First-principles data

formula, symmetry, system, theory, result
Co2NiZn, Pmma, "double counting: fixed, kelvin: 600", PBEsol+DMFT at 600 K with a fixed double counting, "magnetic ions' share of the states at the poorer edge of the gap by DMFT, taken as 0 if there is no gap or a wide band sets it 0.0 %"
NaCuCl3, Pnma, "double counting: following, kelvin: 600", PBEsol+DMFT at 600 K, "magnetic ions' share of the states at the poorer edge of the gap by DMFT, taken as 0 if there is no gap or a wide band sets it 0.0 %"
Gd2Fe2SiC, Immm, -, PBEsol+DMFT at 600 K with a fixed double counting, "magnetic ions' share of the states at the poorer edge of the gap by DMFT, taken as 0 if there is no gap or a wide band sets it 0.0 %"
CoSbTe, Pmn2_1, "double counting: fixed, kelvin: 600", PBEsol+DMFT at 600 K with a fixed double counting, "magnetic ions' share of the states at the poorer edge of the gap by DMFT, taken as 0 if there is no gap or a wide band sets it 0.0 %"
paramontroseite VO2, -, "double counting: following, kelvin: 600", PBEsol+DMFT at 600 K, "magnetic ions' share of the states at the poorer edge of the gap by DMFT, taken as 0 if there is no gap or a wide band sets it 0.0 %"
Li2Mg2Mn3As4, I-42m, "double counting: following, kelvin: 600", PBEsol+DMFT at 600 K, "magnetic ions' share of the states at the poorer edge of the gap by DMFT, taken as 0 if there is no gap or a wide band sets it 30 %"
FeBe3, I4/mmm, "double counting: fixed, kelvin: 600", PBEsol+DMFT at 600 K with a fixed double counting, "magnetic ions' share of the states at the poorer edge of the gap by DMFT, taken as 0 if there is no gap or a wide band sets it 0.0 %"
Ba2CrOsO6, Fm-3m, "double counting: following, kelvin: 600", PBEsol+DMFT at 600 K, "magnetic ions' share of the states at the poorer edge of the gap by DMFT, taken as 0 if there is no gap or a wide band sets it 0.0 %"
double perovskite Ca2CrSbO6, -, -, PBEsol+DMFT at 600 K, "magnetic ions' share of the states at the poorer edge of the gap by DMFT, taken as 0 if there is no gap or a wide band sets it 61 %; mean lasting moment of the Cr atoms by DMFT 2.9 μB"